We ran r2SCAN+rVV10 with HSE06 band edges on a vacant Sb site in hexagonal trirubidium antimonide (at the chemical potential limit most favorable to the defect) (remark: further charges may be stable) and found that its formation energy with the Fermi level at midgap is 0.12 eV.
When tetragonal Ga2 Rh1 V1 in P4/mmm is calculated with r2SCAN, the average Bader charge of V is 0.66 e, the average Bader charge of Rh is -0.77 e and the average Bader charge of Ga is 0.05 e.
We ran r2SCAN+rVV10 on CsTmCoS3 in Cmcm (at 300 K) and found that its median mean free path (MFP) of heat-conducting phonons is 19 nm, its median speed of heat-carrying phonons is 1.7 km s⁻¹ and its thermal-conductivity-weighted median phonon lifetime is 12 ps.
When kieserite-type CoSeO₄·H₂O is calculated with HSE06, the calculated energy band gap is 4.4 eV.